Sr2Sb2O5 in C2/m | PBEsol (remark: doubtful) | CBM effective mass 1.42 m₀
cubic SrSnF6 in Fm-3m, Al_Sn, in the growth environment that most promotes this defect | r2SCAN with HSE06 band edges (remark: further charges may be stable) | defect formation energy at the valence band maximum (q = +1) 1.28 eV | defect formation energy at the valence band maximum (q = -1) 4.82 eV
rhombohedral ordered Cd0.2Zn0.8Se in R3m | r²SCAN | phonon frequency ω of the mode with the highest Raman intensity 240 cm-1 | area % of the strongest Raman peak 32 | absolute Raman efficiency of the dominant peak 65 ×10⁻⁹ per cm per sr | total Raman efficiency S_tot 200 ×10⁻⁹ per cm per sr | orientationally averaged clamped-ion permittivity 6.50
AgAuF6 in R-3 | r2SCAN+SOC (remark: The undoped crystal's own electrons and holes change the coefficient by 10 μV/K or more up to 10¹⁸ per cm³ at 600 K and up to 10¹⁹ at 900 K, and the second set's often at heavier doping and lower temperature too. Those values hang on the gap, and on giving electrons and holes the same relaxation time. r2SCAN usually makes a gap too narrow. HSE06 gives these bands a gap of 1.39 eV) | Seebeck coefficient at zero doping and T = 600 K 166 μV K⁻¹ | Seebeck coefficient at zero doping and T = 900 K 77 μV K⁻¹
α-quartz silicon(IV) oxide, Vac_O–Hf_Si center | PBE0 (remark: Hf_Si–v_O(+2) may not be converged) | binding energy Eb for Hf_Si⁰ + Vac_O²⁺ ⇌ (Hf_Si–Vac_O)²⁺ (positive means attraction) 1.61 eV
CdScPS in R3m, on the lattice of CdInPS | HSE06 | calculated lowest direct band-gap energy E_dir 3.086 eV | arithmetic mean of the Voigt and Reuss shear moduli 14.68 GPa | E_Hill 40.89 GPa | elastic modulus C11 84.48 GPa | elastic modulus C12 51.48 GPa | elastic modulus C13 49.84 GPa
La2GeMoO8 in I-4, In substituting for Ge, 1 in 5 | r2SCAN+rVV10 | calculated widest gap in the density of states around EF 2.811 eV | calculated energy gap between occupied and unoccupied states 0.000 eV
monoclinic Rb4Sr2TiAs4 in Cc | r2SCAN+rVV10 | energy above hull (E_hull) 0.0 meV atom⁻¹ | crystal binding energy relative to isolated atoms 3.14 eV/atom | density 3.88 g/cm3
orthorhombic Sc11Mg9Ag4 in Cmmm | r²SCAN | distance between the nearest scandium and silver atoms 2.82 angstrom | distance between the nearest magnesium and silver atoms 3.03 angstrom | smallest magnesium–magnesium separation d_min 3.08 angstrom | distance between the nearest scandium and magnesium atoms 3.09 angstrom
wurtzite-stannite Cu2CdSiS4 | HSE06 | formation energy -0.7 eV/atom
monoclinic Cs2SiSe4 in C2/m, neutral Vac_Se, Se-rich conditions | r²SCAN | ΔEf 0.4 eV
2H-stannic sulfide, two-dimensional (2D) nanosheet, 2L | rev-vdW-DF2 | cleavage energy Ecl 0.3 J m⁻²